crystal & space group & functional & remark & energy of formation [eV per atom] & experimental value \\
\hline
BaCuGa2 & R-3m & r²SCAN & - & -0.36 & - \\
Ti5As2S & Pbam & rMS-RPBEl & doubtful: it includes the strain energy of another functional's geometry & -0.98 & - \\
CaPtIn4 & Cmcm & r²SCAN & - & -0.59 & - \\
InAl3BSb5 & R3m & LDA & - & 0.11 & - \\
Zr4InO2Se & P-6m2 & r²SCAN & - & -1.65 & - \\
KTiCd5 & P3m1 & r²SCAN & - & -0.04 & - \\
BaPd2Ga2 & P21/c & r²SCAN & - & -0.74 & - \\
W2MoC2Si & Amm2 & optPBE-vdW & doubtful: it includes the strain energy of another functional's geometry & -0.01 & - \\
Ba3MgTa2O9 & P-3m1 & r2SCAN+rVV10, corrected for spin-orbit coupling & - & -3.38 & - \\
VWSi4 & C2/m & r²SCAN & - & -0.36 & - \\
TaNbIr8 & Amm2 & r²SCAN & - & -0.55 & - \\
ZnAs2 & Pna21 & r2SCANh & - & -0.24 & ZnAs2 (P21/c): formation enthalpy -10 kcal/mol, or -0.145 eV/atom (298 K) \\